1. PtMn3Nb2 (R-3m), neutral Pt on the Nb site (Pt_{Nb}), supercell size: 24 atoms: GGA-PBEsol mean outward shift of the defect site's first shell of neighbours -0.023 Å, largest shift of a host atom 0.189 Å
2. Ti3Te (Pm-3n), neutral Ti-on-Te antisite, 32-atom cell: r²SCAN mean outward shift of the defect site's first shell of neighbours -0.055 Å, largest shift of a host atom 0.058 Å
3. VTi2Hf2N5 (R-3m), neutral vacancy on the Ti sublattice (v_{Ti}), supercell size: 40 atoms: r²SCAN mean outward shift of the defect site's first shell of neighbours 0.068 Å, largest shift of a host atom 0.207 Å
4. Nb2W2MoC5 (P3m1), neutral W-on-Mo antisite, 40-atom cell: r²SCAN mean outward shift of the defect site's first shell of neighbours -0.005 Å, largest shift of a host atom 0.007 Å
5. NiPtCoSi3 (R3m), neutral Pt on the Ni site (Pt_{Ni}), supercell size: 24 atoms: r²SCAN mean outward shift of the defect site's first shell of neighbours 0.114 Å, largest shift of a host atom 0.145 Å
6. Mg3Ru (I4/mmm), neutral Mg vacancy (site 3 of 3), 32-atom cell: r²SCAN mean outward shift of the defect site's first shell of neighbours -0.059 Å, largest shift of a host atom 0.236 Å
7. Ti4C3N (Pm-3m), neutral vacancy on the Ti sublattice (V_{Ti}) (next to 6 C), supercell size: 32 atoms: r²SCAN mean outward shift of the defect site's first shell of neighbours 0.049 Å, largest shift of a host atom 0.049 Å
8. Al2AuTi (P4/mmm), neutral vacancy on the Au sublattice (V_{Au}), supercell size: 32 atoms: r²SCAN mean outward shift of the defect site's first shell of neighbours -0.027 Å, largest shift of a host atom 0.030 Å
9. ordered Mg0.25Zn0.75Cu (P4/mmm), neutral vacancy on the Zn sublattice (V_{Zn}) (site 3 of 3), supercell size: 32 atoms: r²SCAN mean outward shift of the defect site's first shell of neighbours -0.139 Å, largest shift of a host atom 0.139 Å
10. PtIrGe (F-43m), neutral Ge on the Pt site (Ge_{Pt}), supercell size: 24 atoms: r²SCAN mean outward shift of the defect site's first shell of neighbours 0.087 Å, largest shift of a host atom 0.087 Å
11. CoFeZr4 (I422), neutral vacancy on the Zr sublattice (V_{Zr}), supercell size: 24 atoms: r²SCAN mean outward shift of the defect site's first shell of neighbours 0.053 Å, largest shift of a host atom 0.258 Å